Simulation summary

Crystal	Space group	System	Theory	Seebeck coefficient at 600 K and an electron concentration of 10¹⁹ cm⁻³ (scattering rate proportional to the DOS) [μV K⁻¹]	Thermopower at 600 K for 10¹⁹ cm⁻³ hole doping with a scattering rate proportional to the density of states [μV K⁻¹]
orthorhombic ordered Mg₀.₅Cd₀.₅Sb₂	#22	temperature: 600, bands: hse06, doping: 19	Boltzmann transport with scattering in proportion to the density of states (r²SCAN's bands fitted to HSE06's, with spin-orbit coupling)	-156	260